DFT results

r2SCAN run on Sc0.5In1.5Ge2O7 [C2/m], random alloy finished: mean atomic volume = 12.8 Å³ per atom
r2SCAN+rVV10 run on Li2HgGeTe4 [I-42m], interstitial Cu (Cu_i) (remark: with one Li atom pushed out of its site, may include the filling of a band) finished: Cu–host binding energy for a single guest atom = -0.67 eV
r2SCAN run on Na2AuBi [Cmcm] finished: lowest Γ-point phonon frequency excluding acoustic modes (imaginary reported as negative) = 36.93 cm^-1
PBEsol run on vanadium(II) oxide (VO) [P4/nmm], under +2.25% shear between [100] and [001] finished: mean density of states in a window of roughly ±0.2 eV centred on E_F = 0.713 states/eV per atom, mean magnitude of the group velocity on the Fermi surface = 3.517 10⁵ m/s, total energy per atom referenced to zero strain = 0.267 meV per atom, tangential stress = 0.635 GPa
r2SCAN run on Pd5InAl2 [I4/mmm] finished: ρ = 9.65 g/cm^3, signed distance to the hull of all other phases (positive above) = 2 meV per atom, E_coh = 4.52 eV atom⁻¹, D(E_F) = 0.36 per eV per atom
r2SCAN run on Sc6SeO12 [R-3], at 600 kelvin finished: phonon thermal conductivity = 3.6 W m⁻¹ K⁻¹, k_L (no isotope scattering) = 3.6 W m⁻¹ K⁻¹, phonon thermal conductivity for a grain size of 100 nm = 3.0 W m⁻¹ K⁻¹, lattice thermal diffusivity = 1.0 mm²/s, C_V = 3.48 MJ/(m³ K), specific-heat-weighted anharmonic phonon linewidth in percent of frequency = 4.4
r2SCAN+rVV10 run on Sr11InSb9 [Iba2] finished: avg. Bader charge (Sr) = 1.38 e, avg. Bader charge (In) = 0.16 e, avg. Bader charge (Sb) = -1.70 e
PBEsol run on TaAu2 [P6/mmm] finished: lowest Γ-point phonon frequency excluding acoustic modes (imaginary reported as negative) = 44.84 cm^-1